First-principles data

Task: estimate the DFT (r2SCAN) result for Er<sub>3</sub>O<sub>2</sub>F<sub>5</sub> [Pnma].
Answer: rms displacement of Er along the a axis at 298 K 0.060 Å, root mean square displacement (RMSD) of Er along the crystallographic b axis at 298 K 0.068 Å, √⟨u_c²⟩ of Er at 298 K 0.063 Å, rms displacement of O along the a axis at 298 K 0.067 Å, root mean square displacement (RMSD) of O along the crystallographic b axis at 298 K 0.072 Å and √⟨u_c²⟩ of O at 298 K 0.074 Å

Task: estimate the DFT (r2SCAN) result for Zr5Si4 [P41212].
Answer: √⟨u_c²⟩ of Zr at 298 K 0.063 Å, rms thermal displacement of Zr atoms normal to the c axis at 298 K 0.062 Å, √⟨u_c²⟩ of Si at 298 K 0.070 Å and rms thermal displacement of Si atoms normal to the c axis at 298 K 0.069 Å